First-principles data

| compound | symmetry | method | result |
|---|---|---|---|
| orthorhombic manganese hafnium tantalum oxide (Mn2HfTaO8) | Cmmm, #65 | r²SCAN+U | E_above_hull 71 meV/atom; total density of states (TDOS) at E_F 0.15 per eV per atom; γ_band 4.2 mJ/(mol K²); density 7.49 g/cc; formation energy per atom including spin-orbit coupling -2.719 eV per atom |
| YMgRhPt | F-43m | r2SCAN | E_above_hull 49 meV/atom; E_coh per atom 5.12 eV per atom; total density of states (TDOS) at E_F 0.51 per eV per atom; γ_band 4.80 mJ/(mol K²); density 9.49 g/cc; formation energy per atom including spin-orbit coupling -0.863 eV per atom |
| tetragonal magnesium antimonide (Mg3Sb) | I4/mmm, #139 | r2SCAN | E_above_hull 143 meV/atom; E_coh per atom 2.10 eV per atom; total density of states (TDOS) at E_F 0.30 per eV per atom; γ_band 2.84 mJ/(mol K²); density 3.56 g/cc; formation energy per atom including spin-orbit coupling -0.179 eV per atom |
| monoclinic Sc2Pd2Ag intermetallic | C2/c, #15 | r2SCAN | E_above_hull 90 meV/atom; E_coh per atom 4.47 eV per atom; total density of states (TDOS) at E_F 0.57 per eV per atom; γ_band 6.65 mJ/(mol K²); density 7.52 g/cc |